Simulation summary

## La₃YO₆ in Ia3̄, no. 206, O vacancy migration, ion charge: -2, path: the easiest
HSE06 on a learned potential's paths results
activation barrier for hopping: 0.74 eV

## elemental silicon (Si), W hopping between interstitial positions, charge state 0
HSE06 results
remark: At the highest saddle the closed shell isn't the lowest electronic state; If the spin changes on the way, to 2 unpaired electrons, the barrier in r2SCAN could be as low as 2.33 eV; If the spin changes on the way, to 2 unpaired electrons, the barrier in HSE06 could be as low as 2.27 eV; If the spin changes on the way, to 4 unpaired electrons, the barrier in r2SCAN in the smaller cell could be as low as 2.49 eV
migration energy for three-dimensional diffusion: 2.67 eV

## SiC in F-43m, V migration by the interstitial mechanism, 3C, charge +2, unpaired electrons: 3
r²SCAN results
remark: If the spin changes on the way, to 1 unpaired electrons, the barrier in r2SCAN could be as low as 2.49 eV; If the spin changes on the way, to 1 unpaired electrons, the barrier in HSE06 could be as low as 2.58 eV
migration barrier in all three dimensions: 2.89 eV

## Si3N4, C migration by the vacancy mechanism, β-phase, on N's site, paired with a vacancy of N, charge 0
RPA+ on r²SCAN's orbitals results
remark: In r2SCAN a form with the empty site further from the guest, or the host further rearranged, lies up to 0.4 eV below the lowest compact form; The program warned of excitonic_instability at the lowest form or on the highest hop, so an electronic state may not be the lowest; At the highest saddle the closed shell isn't the lowest electronic state; this method missed its lab check
diffusion barrier (at least along [0 0 1]): 5.12 eV

## aluminium arsenide (AlAs), Sb hopping between interstitial positions, charge state -1
RPA+ on HSE06's orbitals results
remark: In r2SCAN a form with the displaced host atom further from the guest, or the host further rearranged, lies up to 0.6 eV below the lowest compact form
migration energy for three-dimensional diffusion: 0.73 eV

## ordered zinc blende In₀.₅Ga₀.₅As, Ni hopping between interstitial positions, charge state 0
HSE06 results
migration barrier in all three dimensions: 0.52 eV

## gallium mononitride (GaN), diffusion of Ga-site Zn via Ga vacancies, charge state -4
CCSD(T) embedded in RPA+ results
remark: The guest and the vacancy have formal charges of one sign, so they may repel, and be kept together only by the definition; this method missed its lab check
(0 0 1) in-plane migration barrier: 2.29 eV

## ordered Ga₀.₁₂₅Al₀.₈₇₅N in Cm, no. 8, Al vacancy migration, ion charge: 3, path: the easiest
r²SCAN on a learned potential's paths results
activation barrier for hopping: 2.12 eV

## PbZrO3 in Amm2, O migration by the vacancy mechanism, charge: -2, path: the easiest
HSE06 on a learned potential's paths results
activation barrier for hopping: 0.49 eV

## θ-aluminum(III) oxide, Br hopping between interstitial positions, charge state -1
HSE06 results
remark: In r2SCAN a form with the displaced host atom further from the guest, or the host further rearranged, lies up to 0.5 eV below the lowest compact form
migration barrier along [0 1 0]: 1.32 eV

## zinc monoxide (ZnO), C hopping between interstitial positions, charge state +4
HSE06 results
energy barrier for migration within the (0 0 1) plane: 1.52 eV